When Ca2Cu3Zn4Al (P-4m2) is calculated with r2SCAN, the K$_{0}$ is 66 GPa.

When BiSeCl (Pnma) is calculated with r2SCAN, the K$_{0}$ is 16 GPa.

When alpha-BiI is calculated with r2SCAN+rVV10, the K$_{0}$ is 16 GPa.

When AlNiGd$_{3}$S$_{7}$ (P6$_{3}$) is calculated with r2SCAN, the K$_{0}$ is 66 GPa.

We ran r2SCAN on Mo$_{3}$VTa$_{4}$ (Pmmm) and found that its K$_{0}$ is 212 GPa.

When ZnAu$_{3}$Mg$_{2}$Y$_{3}$ (Amm2) is calculated with r2SCAN, the K$_{0}$ is 82 GPa.

When Al$_{14}$Cu$_{3}$S$_{24}$ (Cm) is calculated with r2SCAN, the K$_{0}$ is 90 GPa.

We ran r2SCAN on CoMn (Cmmm) and found that its K$_{0}$ is 152 GPa.

When InSr$_{2}$GeSe$_{5}$ (Cmc2$_{1}$) is calculated with r2SCAN+rVV10, the K$_{0}$ is 44 GPa.

We ran vdW-DF2 on PbAlO(BO3) (Pnma) and found that its K$_{0}$ is 74 GPa.

When Nb$_{4}$SnBa$_{6}$O$_{18}$ (R$\bar{3}$m) is calculated with r2SCAN, the K$_{0}$ is 127 GPa.

We ran r2SCAN on AlPt$_{7}$Ca$_{2}$P$_{3}$ (I$\bar{4}$m2) and found that its K$_{0}$ is 167 GPa.

When Sc$_{3}$SeS$_{2}$ (Immm) is calculated with r2SCAN, the K$_{0}$ is 99 GPa.

When TiO$_{2}$ (Pn$\bar{3}$m) is calculated with r2SCAN, the K$_{0}$ is 197 GPa. When TiO2 (phase not stated) is measured, the bulk modulus is 203 GPa (adiabatic, with K' = 4.9, shock compression).

When Pt$_{3}$Y$_{7}$ (P6$_{3}$mc) is calculated with r2SCAN, the K$_{0}$ is 63 GPa.

When Al2GeSe (Pmmm) is calculated with PBEsol, the K$_{0}$ is 74 GPa.